rhombohedral La3ScO6 (lanthanum scandium oxide) (R-3, #148), neutral Sc monovacancy (V_Sc) (site 1 of 2), 40 atoms per supercell
functional: SOGGA
total magnetic moment per cell: 3 μ_B
maximum spin magnetic moment on a single atom: 0.174 μ_B

rhombohedral Ti2Fe3Sb2 (titanium iron antimonide) (R3m, #160), neutral H interstitial (H_i), 28 atoms per supercell
functional: rMS-RPBEl
total magnetic moment per cell: 1 μ_B
maximum spin magnetic moment on a single atom: 1.053 μ_B

Ti2Pd2InSb (Fdd2), neutral Ti-on-Pd antisite, 24-atom cell
functional: RS-DDH
total magnetic moment per cell: 4 μ_B
maximum spin magnetic moment on a single atom: 1.042 μ_B

K2ScInO4 (P2/m), P substituting for O (next to 2 In and 1 Sc), 1 in 16
functional: r2SCAN
total magnetic moment per cell: 1 μ_B
maximum spin magnetic moment on a single atom: 0.495 μ_B